Calculated properties

DFT-r2SCAN run on Y2RuZn3 [R-3m] finished: intensity reflection coefficient at 450 nm = 57 %, intensity reflection coefficient at 550 nm = 55 %, intensity reflection coefficient at 633 nm = 54 %, intensity reflection coefficient at 650 nm = 54 %
LAK run on AgAuK6O2 [P-6m2, no. 187] (remark: doubtful: it includes the strain energy of another functional's geometry) finished: formation energy from the elements = -0.84 eV per atom
DFT-r2SCAN run on LiIrTeO6 [P-31c] finished: distance between the nearest iridium and oxygen atoms = 1.96 Å, distance between the nearest tellurium and oxygen atoms = 1.96 Å, distance between the nearest lithium and oxygen atoms = 2.23 Å
DFT-r2SCAN run on Fe4SnTi(111) surface [F-43m, no. 216], Sn-terminated, with Fe beneath finished: electron work function = 4.58 eV
DFT-HSE06 run on YSe (yttrium monoselenide) [P-6m2, no. 187] finished: magnitude of the largest Y magnetic moment within atomic spheres = 0.34 Bohr magnetons
DFT-r2SCAN run on ErH3 [Fm-3m] finished: electronic density of states at the Fermi level N(EF) = 0.063 per eV per atom
r2SCAN+rVV10 run on C8H18N2S [P-1, no. 2] finished: rigidity modulus = 5.5 GPa, Young's modulus = 13.8 GPa, Poisson's ratio ν = 0.25, ρ_calc = 1.18 g/cm3, bulk modulus (K) = 8.9 GPa, elastic anisotropy (universal index) = 0.64
r2SCAN+U run on F8Mn2MoNa [Cmmm, no. 65] finished: distance between the nearest molybdenum and fluorine atoms = 2.06 Å, distance between the nearest manganese and fluorine atoms = 2.08 Å, distance between the nearest sodium and fluorine atoms = 2.18 Å
r2SCAN+U run on CuNaO4P [P212121, no. 19] finished: magnetic moment per atom = 0.00 μB/atom
r2SCAN with spin–orbit coupling run on Sc3IrC4 [C2/m], electrons (remark: The undoped crystal's own electrons and holes change the coefficient by 10 μV/K or more up to 10²¹ per cm³ at 300 K, up to 10²¹ at 600 K and up to 10²¹ at 900 K, and the second set's often at heavier doping and lower temperature too. Those values, of which some even have their sign reversed, hang on the overlap, and on giving electrons and holes the same relaxation time. r2SCAN can close a real gap) finished: Seebeck coefficient at 900 K and a carrier concentration of 1e+18 cm⁻³ = 18 uV/K, Seebeck coefficient at 900 K and a carrier concentration of 1e+19 cm⁻³ = 18 uV/K, Seebeck coefficient at 900 K and a carrier concentration of 1e+20 cm⁻³ = 16 uV/K, Seebeck coefficient at 900 K and a carrier concentration of 1e+21 cm⁻³ = -7 uV/K
DFT-r2SCAN run on B2GeRh5 [Immm, no. 71] finished: EFG tensor eigenvalue Vzz for Ge = 7.04 ×10²¹ V/m², EFG asymmetry parameter η at the Ge site = 0.48, absolute value of eQV_zz/h at the germanium nucleus = 33.3 MHz, highest nuclear quadrupole resonance frequency of germanium = 5.45 MHz, EFG tensor eigenvalue Vzz for B = 0.17 ×10²¹ V/m², EFG asymmetry parameter η at the B site = 0.21
HISS run on La5Mo2O12Y [P1, no. 1] (remark: not the ground state) finished: magnetic moment per atom = 0.30 μB/atom
DFT-r2SCAN run on Li2PbMgO4 [I-4m2] finished: EFG tensor eigenvalue Vzz for Pb = -24.0 ×10²¹ V/m², EFG asymmetry parameter η at the Pb site = 0.00, EFG tensor eigenvalue Vzz for Mg = -0.92 ×10²¹ V/m², EFG asymmetry parameter η at the Mg site = 0.00, absolute value of eQV_zz/h at the magnesium nucleus = 4.41 MHz, highest nuclear quadrupole resonance frequency of magnesium = 1.32 MHz
DFT-r2SCAN run on Au2CuLa2 [C2/m, no. 12] finished: CIELAB lightness L* = 80, CIE a* = 2, CIE b* = 15, CIELAB chroma C* = 15
DFT-r2SCAN run on Cu6GaSc12 [Im-3, no. 204] finished: Re(ε) at 633 nm = -6.2, imaginary part of the dielectric function at 633 nm = 18
HSE06 with spin–orbit coupling run on Be2MgP2 [P-3m1, no. 164], negative charge carriers (e⁻) finished: maximum power factor divided by relaxation time at 300 K = 4.8 ×10¹⁰ W/(m K² s), maximum power factor divided by relaxation time at 600 K = 13 ×10¹⁰ W/(m K² s), maximum power factor divided by relaxation time at 900 K = 27 ×10¹⁰ W/(m K² s)
DFT-r2SCAN run on V3WMn2 [P4/mmm] finished: magnitude of the Mn spin magnetic moment with spin-orbit coupling = 2.74 Bohr magnetons
r2SCAN+rVV10 shifted to the HSE06 gap run on AgPdBr3 [P-1] finished: long-wavelength limit of the optical refractive index n∞ = 2.32, ε_inf = 5.38, n at 589 nm = 2.58, Δn(λ → ∞) = 0.519, birefringence Δn at 589 nm = 0.764, threshold energy for direct absorption of 1 per micrometer = 2.37 eV
HSE06 with spin–orbit coupling run on Sr2PbO4 (strontium orthoplumbate) [Pbam, no. 55], holes in the valence band finished: maximum power factor divided by relaxation time at 300 K = 12 ×10¹⁰ W/(m K² s), maximum power factor divided by relaxation time at 600 K = 26 ×10¹⁰ W/(m K² s), maximum power factor divided by relaxation time at 900 K = 32 ×10¹⁰ W/(m K² s)
PET-OMat-S (machine-learned potential) run on Al5As4In2P3 [R3m, no. 160] finished: average volume per atom = 23.9 Å^3/atom
HSE06 with spin–orbit coupling run on α-silver orthovanadate, holes in the valence band finished: maximum power factor divided by relaxation time at 300 K = 12 ×10¹⁰ W/(m K² s), maximum power factor divided by relaxation time at 600 K = 25 ×10¹⁰ W/(m K² s), maximum power factor divided by relaxation time at 900 K = 31 ×10¹⁰ W/(m K² s)
r2SCAN+rVV10 shifted to the HSE06 gap run on K2P2S6 [Immm] finished: calculated absorption onset relative to the band gap = 0.28 eV, threshold energy for direct absorption of 10 per micrometer = 3.57 eV, direct-transition absorption coefficient α(589 nm) = 0.00 per μm, limiting efficiency of a 0.5-micrometre-thick solar cell based on the direct absorption spectrum = 6.0 %
DFT-r2SCAN run on CuNiRh2 [Pmm2, no. 25] finished: Curie transition temperature = 410 K, T_MFA = 592 K, ΘCW = 588 K, bandwidth of spin-wave excitations = 741 meV
DFT-PBEsol run on Hf3IrZr2 [R-3m, no. 166], fixed Zr2Ti3Ir cell finished: resistivity ρ at 300 K = 34.3 micro-ohm cm